C12H9GdN2O8 in Cc was studied in r2SCAN+rVV10, where its electrons per atom (filled shells, Gd 4f) equals 7.1, its band centre from the valence band top (filled shells, Gd 4f) equals -3.14 eV, its electrons per atom (filled shells, C 2p) equals 2.4, its band centre from the valence band top (filled shells, C 2p) equals -5.52 eV, its electrons per atom (filled shells, O 2p) equals 4.8 and its band centre from the valence band top (filled shells, O 2p) equals -4.06 eV. BaAu2In3 intermetallic in C2/m was studied in r2SCAN, where its electrons per atom (filled shells, In 5p) equals 2.3 and its band centre from the Fermi level (filled shells, In 5p) equals -3.03 eV. α-Cu2As2O7 was studied in r2SCAN, where its electrons per atom (filled shells, O 2p) equals 5.0 and its band centre from the valence band top (filled shells, O 2p) equals -3.63 eV. RbTlMgCl6 (rubidium thallium magnesium chloride) in P312 was studied in r2SCAN+rVV10, where its electrons per atom (filled shells, Rb 4p) equals 6.0, its band centre from the valence band top (filled shells, Rb 4p) equals -8.12 eV, its electrons per atom (filled shells, Tl 6s) equals 1.0, its band centre from the valence band top (filled shells, Tl 6s) equals -5.44 eV, its electrons per atom (filled shells, Tl 6p) equals 1.3 and its electrons per atom (filled shells, Cl 3p) equals 5.6.